tetragonal Al$_{2}$OsTc (space group P4/nmm, No. 129) was studied in DFT-PBEsol, where its square-wire resistivity ρ (w = 8 nm, T = 300 K, SOC included) equals 37.8 μΩ·cm. Within DFT-PBEsol, ThGa2 (space group P6/mmm) is found to have a square-wire resistivity ρ (w = 8 nm, T = 300 K, SOC included) of 58.8 μΩ·cm.